DFT results

Zn₃BeSe₄ (R3m) was studied in HSE06, where its unit-cell volume (hexagonal axes, 24 atoms) equals 519.1 Å³ and its volume per atom equals 21.63 Å³.

Pt₂SnS₆ (P3̄m1) was studied in PET-OMat-S+D3(BJ) (machine-learned potential), where its cell volume V equals 170.6 Å³, its number of atoms in the cell equals 9 and its volume per atom equals 18.96 Å³.

In (I4/mmm) was studied in PET-OMat-S (machine-learned potential), where its volume of the unit cell equals 55.04 Å³ and its number of atoms in the cell equals 2.

Within PBE+D3(BJ), Sb4S3Se3 (Pm) is found to have a cell volume of 496.8 Å³ and a number of formula units Z of 2.

Within PET-OMat-S+D3(BJ) (machine-learned potential), YAl2InN4 (P2/m) is found to have a cell volume V of 86.50 Å³, a number of atoms in the cell of 8 and a volume per atom of 10.81 Å³.

Within GFN1-xTB (tight binding), ordered In₀.₁₂₅Al₀.₈₇₅P (R3m) is found to have a conventional cell volume (hexagonal axes, 48 atoms) of 1061 Å³ and a volume per atom of 22.11 Å³.

Os₂Si₃ (Pbcn) was studied in vdW-DF2, where its cell volume equals 611.6 Å³, its number of atoms in the cell equals 40 and its volume per atom equals 15.29 Å³.

Within PBEsol+D3(BJ), Cu₂BaSiS₄ (I4̄2m) is found to have a volume of the unit cell (Z = 2) of 310.8 Å³.

Within r2SCAN, La2CuAl3 (P63/mmc) is found to have a conventional cell volume of 255.7 Å³ and a number of formula units Z of 2.

Within r2SCAN, Fe₃Se₅S (Pmn2₁) is found to have a volume of the conventional unit cell of 287.3 Å³ and a number of formula units Z of 2.

rock-salt InN (Fm-3m) was studied in MACE-MPA-0 (machine-learned potential), where its unit cell volume (Z = 4) equals 103.5 Å³.

Within r2SCAN, Pt₄La₃Ge₂ (C2/m) is found to have a conventional cell volume of 412.0 Å³ and a number of formula units Z of 2.

Chevrel-phase Mo₃S₄ was studied in PBEsol, where its cell volume V (hexagonal axes, Z = 6) equals 783.5 Å³.

Within PBEsol, InPbGaF6 (P312) is found to have a unit-cell volume of 165.1 Å³ and a number of atoms in the cell of 9.

Within r2SCAN, Al₂Ag₄Y (I4/mmm) is found to have a volume of the conventional unit cell of 255.8 Å³ and a number of atoms in the cell of 14.

Within rev-vdW-DF2, GaTlSTe (P3m1) is found to have a unit cell volume (Z = 2) of 233.7 Å³ and a volume per atom of 29.21 Å³.

PtPd₆Ba₂Ge (C2/m) was studied in r2SCAN, where its conventional cell volume equals 435.4 Å³ and its number of atoms in the cell equals 20.

Within optPBE-vdW, Co₄Mo (I4/m) is found to have a unit cell volume (10 atoms) of 116.0 Å³.

Ca4TiSn3Si4O20 (P-1) was studied in HSE06, where its unit-cell volume (Z = 1) equals 387.2 Å³ and its volume per atom equals 12.10 Å³.

Within HSE06, PbFe2O4 (P21) is found to have a unit-cell volume (28 atoms) of 439.9 Å³.

Ni₅Fe₄ (I4/m) was studied in PBEsol, where its cell volume equals 195.1 Å³, its number of atoms in the cell equals 18 and its volume per atom equals 10.84 Å³.

Within PBEsol, ordered Hf₀.₇₅Ti₀.₂₅H₂ (I4/mmm) is found to have a volume of the unit cell of 195.1 Å³ and a number of atoms in the cell of 24.

Rb3HSe2O8 (C2/m) was studied in r2SCAN, where its unit cell volume (28 atoms) equals 478.2 Å³.

Within PBEsol, Pd2Si (P4/nmm) is found to have a unit cell volume (Z = 2) of 85.97 Å³ and a volume per atom of 14.33 Å³.